With DFT (r2SCAN), we obtain for LaNiB4 in I4/mmm a zz component of the Ni electric-field-gradient tensor in its principal axis system of -2.86 ×10²¹ V/m², a (Vxx − Vyy)/Vzz at the Ni site of 0.77, a magnitude of CQ(Ni) of 11.2 MHz and a highest zero-field quadrupole resonance frequency of the Ni nuclei of 6.12 MHz.
Calculations on La2S3 (lanthanum(III) sulfide) in P2_1/m with hybrid DFT (HSE06) yield a calculated band gap Eg of 1.65 eV. Experimentally, La2S3 (phase not stated) has a band gap of 2.7 eV.
With r²SCAN+U+rVV10, we obtain for MoBrCl3 in P-1 an electron effective mass along a of 1.6 m₀ and a me* (19° from [01−1]) of 40 m₀.
Calculations on Fe2ZrO5 in Cmcm (at 300 K) with r²SCAN+U yield a phonon thermal conductivity in the a direction inside one 100 nm grain of 4.2 W/m-K, a κL along b in a single 100 nm grain of 3.4 W/m-K and a κL ∥ c (within one 100 nm grain) of 4.4 W/m-K.
With HSE06+SOC, we obtain for mobile holes (h⁺) in SrAgScSe3 in P2_1/m a peak τ-scaled power factor σS²/τ at 300 K of 4.8 ×10¹⁰ W/(m K² s), a peak τ-scaled power factor σS²/τ at 600 K of 12 ×10¹⁰ W/(m K² s) and a peak τ-scaled power factor σS²/τ at 900 K of 18 ×10¹⁰ W/(m K² s).
With DFT (r2SCAN), we obtain for SrCoAgGe in P4/nmm (remark: The state that began with all its spins parallel has lost its moments, and lies 11 meV per spin above this order in r2SCAN, which is far less than parallel spins do in the model. So its spins don't follow the model, and none of these values can be relied on) an average spin moment per Co atom including induced moments of 1.18 μ_B.
Calculations on NiPtSb4 in P2/m with DFT (r2SCAN) yield a stiffness matrix element C44 of 40.5 GPa, a stiffness matrix element C55 of 72.8 GPa, a stiffness matrix element C66 of 60.2 GPa, a stiffness matrix element C15 of 1.2 GPa, a stiffness matrix element C25 of 4.8 GPa and a stiffness matrix element C35 of -2.8 GPa.
Calculations on SrGaAs in Pnma with r²SCAN+rVV10 yield a solar absorptance αs (opaque) of 59 %, a daylight transmission at 10 nm thickness of 28 %, a width of the energy range where the principal components of Re ε differ in sign of 0.00 eV and an average interband ε₂ between 800 and 2500 nm of 8.6.
With vdW-DF3-opt1, we obtain for W2GaSi3 in P4mm a N(E) within ~0.4 eV of EF of 0.323 states/eV per atom.
Calculations on TiNi in P31m with DFT (r2SCAN) yield a ρλ figure of merit along the worst transport axis of 27.2 ×10⁻¹⁶ Ω m² and a transport spin polarisation of -11 %.
With r²SCAN+U+rVV10, we obtain for Tl3TiBr6 in P2_1/c a magnetic moment per atom of 0.10 μB/atom.
With DFT (r2SCAN), we obtain for Sc4Pd2PtAu in R-3m a B0 of 127 GPa.